- Be1 Li2 Se4 Si1 [I-4, no. 82]: r²SCAN lowest zone-centre optic mode frequency (negative when imaginary) 83.21 cm⁻¹, direction-averaged optical dielectric constant 5.002, static refractive index n(0) averaged over directions 2.236, birefringence Δn (n_e − n_o) 0.056
- Co1 Mg5 [P4/mmm, no. 123]: EAM (force field) (remark: doubtful: it relaxed to a cell whose proportions differ from the given one's by over 8%) lowest zone-centre optic mode frequency (negative when imaginary) 78.97 cm⁻¹
- Au1 La1 Si2 [R-3m, no. 166]: PBEsol lowest zone-centre optic mode frequency (negative when imaginary) 97.90 cm⁻¹, phonon contribution to the basal-plane electrical resistivity at 300 K 41.14 μΩ cm, c-axis resistivity due to electron-phonon scattering at 300 K 47.60 μΩ cm, electron-phonon coupling constant λ 0.283, electron MFP at 300 K 11.18 nm
- Hf1 In1 Pd6 [P4/mmm, no. 123]: PET-OMat-S (machine-learned potential) lowest zone-centre optic mode frequency (negative when imaginary) 89.27 cm⁻¹
- Al2 B1 In1 N4 [P-42m, no. 111]: PBEsol lowest zone-centre optic mode frequency (negative when imaginary) 206.2 cm⁻¹, lattice thermal conductivity at 300 K, averaged over x, y and z 48.90 W/m·K, basal-plane (⊥ c) lattice thermal conductivity at T = 300 K 51.49 W/m·K, lattice thermal conductivity in the c direction at 300 K 43.72 W/m·K, directionally averaged lattice thermal conductivity at 300 K without isotope scattering 49.33 W/m·K
- Cd2Si2PSbAs2 [C2], +2% uniaxial strain along [010], other dimensions held: HSE06 lowest zone-centre optic mode frequency (negative when imaginary) 52.75 cm⁻¹
- Ge1 Sc3 Zn2 [P-3m1, no. 164]: r²SCAN lowest zone-centre optic mode frequency (negative when imaginary) 107.0 cm⁻¹
- Al2 Cr3 Mn1 [P4mm, no. 99]: r²SCAN lowest zone-centre optic mode frequency (negative when imaginary) 164.8 cm⁻¹
- C1 Ge1 Si6 [P3m1, no. 156]: PBEsol lowest zone-centre optic mode frequency (negative when imaginary) 62.16 cm⁻¹
- As1 Cl1 Se1 [P63mc, no. 186]: rev-vdW-DF2 lowest zone-centre optic mode frequency (negative when imaginary) 24.54 cm⁻¹, lattice thermal conductivity at 300 K, averaged over x, y and z 3.191 W/m·K, basal-plane (⊥ c) lattice thermal conductivity at T = 300 K 4.347 W/m·K, lattice thermal conductivity in the c direction at 300 K 0.877 W/m·K, directionally averaged lattice thermal conductivity at 300 K without isotope scattering 3.217 W/m·K
- C2 Nb1 Si1 Ta2 [I4mm, no. 107]: r²SCAN lowest zone-centre optic mode frequency (negative when imaginary) 91.90 cm⁻¹
- Cs1 Ge1 S2 Te1 [P1, no. 1]: r²SCAN lowest zone-centre optic mode frequency (negative when imaginary) 31.28 cm⁻¹, direction-averaged optical dielectric constant 4.986, static refractive index n(0) averaged over directions 2.233
- Ti3FeRh2 [P4/mmm]: HSE03 (remark: doubtful: the cells may be in different spin or electronic states, so their differences needn't come from the stated change) lowest zone-centre optic mode frequency (negative when imaginary) 45.26 cm⁻¹
- Au1 Ca4 Cu1 [I422, no. 97]: r²SCAN lowest zone-centre optic mode frequency (negative when imaginary) -42.56 cm⁻¹
- As1 In5 P2 Sb2 [I-4m2, no. 119]: r²SCAN lowest zone-centre optic mode frequency (negative when imaginary) 34.82 cm⁻¹
- In1 Li2 S1 Sc1 Se3 [P1, no. 1]: r²SCAN lowest zone-centre optic mode frequency (negative when imaginary) 70.85 cm⁻¹, direction-averaged optical dielectric constant 4.910, static refractive index n(0) averaged over directions 2.216